When C1 Hf1 N1 Zr1 (R3m) is calculated with SevenNet-l3i5 (machine-learned potential), the unit cell volume (hexagonal axes) is 149.2 Å³, the number of formula units Z is 3 and the volume per atom is 12.43 Å³. When C2 V3 (R-3m) is calculated with r²SCAN, the unit cell volume (hexagonal axes, Z = 3) is 150.8 Å³. We ran r2SCAN+rVV10 on YSc2Te4 (C2/m) and found that its unit cell volume is 425.9 Å³ and its number of atoms in the cell is 14. We ran PET-OMAD-S (machine-learned potential) on B2 In1 Sb3 (P3m1) and found that its unit cell volume (Z = 1) is 133.4 Å³. We ran PET-OMat-S (machine-learned potential) on Cd3Zn5Se4Te4 (R3m) and found that its unit cell volume (hexagonal axes, 48 atoms) is 1390 Å³. We ran r²SCAN on Ba2 Co1 La2 O12 Te2 (R-3) and found that its unit cell volume (hexagonal axes, 57 atoms) is 783.8 Å³. We ran PBEsol on As6 K1 Rb1 (I422) and found that its unit cell volume is 523.5 Å³ and its number of formula units Z is 2. When Ba1 Cr1 O6 Sr1 Ta1 (F-43m) is calculated with Hartree-Fock (remark: not the ground state), the unit cell volume is 521.9 Å³ and the number of atoms in the cell is 40. When RbPbF3 (rubidium lead fluoride) (R3c) is calculated with r2SCAN+rVV10, the unit cell volume (hexagonal axes) is 596.4 Å³, the number of formula units Z is 6 and the volume per atom is 19.88 Å³. We ran r²SCAN on ordered CsRbHgP0.5As0.5 (Pm) and found that its unit cell volume (8 atoms) is 326.8 Å³. When Ba1 C1 O1 Si1 (P3m1) is calculated with LDA, the unit cell volume is 70.32 Å³, the number of formula units Z is 1 and the volume per atom is 17.58 Å³. We ran PBEsol on CuCl (Fm-3m) and found that its unit cell volume (Z = 4) is 124.7 Å³. We ran HSE06 on NaCl-type barium oxide and found that its unit cell volume (Z = 4) is 169.2 Å³ and its volume per atom is 21.15 Å³. We ran r²SCAN on Si4GeSn3 (Cmm2) and found that its unit cell volume is 407.8 Å³ and its number of formula units Z is 2. When C14H13NO3S (P-1) is calculated with r2SCAN+rVV10, the unit cell volume (64 atoms) is 585.6 Å³ and the volume per atom is 9.150 Å³. We ran r²SCAN on Mn1 Ni1 P1 (Pnma) and found that its unit cell volume is 142.9 Å³, its number of formula units Z is 4 and its volume per atom is 11.91 Å³.